First-principles data

According to DFT-r2SCAN, Rb2Sn2O3 in Cmcm has a net moment of 0.00 μB/formula unit. At the r2SCAN+U+rVV10 level, CaNiO3 in R-3 shows a net moment of 0.00 μB/formula unit. At the r2SCAN+U level, Co3OF5 in Amm2 shows a net moment of 1.00 μB/formula unit. At the PBE+U level, RbK2V3O8 in P-3m1 shows a net moment of 0.00 μB/formula unit. At the DFT-PBEsol level, Co2Ni3Pt3Al4 in Pm (remark: another spin order may be lower) shows a net moment of 1.97 μB/formula unit. According to HSE06+D3, RbGaTe2 in I-42d has a net moment of 0.00 μB/formula unit. According to DFT-PBEsol, PrRhSi in P4/nmm (remark: other calculations of this phase find no net moment) has a net moment of 2.28 μB/formula unit. According to DFT-r2SCAN, LiBaAgSiTe4 in I-4 has a net moment of 0.00 μB/formula unit. According to r2SCAN+U, langbeinite K2Ni2(SO4)3 (remark: the magnetic order is undecided) has a net moment of 0.00 μB/formula unit. At the DFT-r2SCAN level, U2Al3C4 in P63/mmc shows a net moment of 0.00 μB/formula unit. According to PBE+U, Cs3LiCrO4 in C2/c (remark: another spin order may be lower) has a net moment of 2.00 μB/formula unit. At the DFT-r2SCAN level, NiPd in R-3m shows a net moment of 1.13 μB/formula unit. According to optB86b-vdW, KAs4O6I in P6/mmm has a net moment of 0.00 μB/formula unit. At the DFT-r2SCAN level, Ba4IrO7 in P-1 shows a net moment of 0.00 μB/formula unit. At the DFT-r2SCAN level, TaV2C in P-3m1 shows a net moment of 0.00 μB/formula unit. At the r2SCAN+rVV10 level, YCl3 in R-3c shows a net moment of 0.00 μB/formula unit. At the HSEsol level, Mn2IrZn2PtAl2 in P-4m2 (remark: another spin order may be lower) shows a net moment of 8.07 μB/formula unit. At the DFT-PBE level, B1 YS shows a net moment of 0.00 μB/formula unit. At the DFT-r2SCAN level, defect pyrochlore Pb4Ru4O13 shows a net moment of 0.00 μB/formula unit. At the DFT-r2SCAN level, In3PS4 in I-43m shows a net moment of 0.00 μB/formula unit. According to DFT-HSE06, K2BaO2 in I-42d has a net moment of 0.00 μB/formula unit. At the DFT-r2SCAN level, RbCd3CoF9 in Cc (remark: another spin order may be lower) shows a net moment of 3.00 μB/formula unit. According to HSE12s, Co8Pt in I4/mmm (remark: doubtful: it relaxed to a cell whose proportions differ from the given one's by over 8%) has a net moment of 17.02 μB/formula unit. At the DFT-r2SCAN level, Ce2PuZrN4 in P2/m shows a net moment of 0.00 μB/formula unit.